| Formula | Space group | Functional | Result |
|---|---|---|---|
| RuBiAs | P21/c | r²SCAN | elastic modulus c11 162 GPa; elastic modulus c12 93.4 GPa; elastic modulus c13 64.2 GPa; elastic modulus c22 193 GPa; elastic modulus c23 84.4 GPa; elastic modulus c33 169 GPa |
| Sc2In3 | P4/m | r²SCAN | elastic modulus c11 117 GPa; elastic modulus c12 38.0 GPa; elastic modulus c13 50.1 GPa; elastic modulus c33 109 GPa; elastic modulus c44 51.2 GPa; elastic modulus c66 43.1 GPa |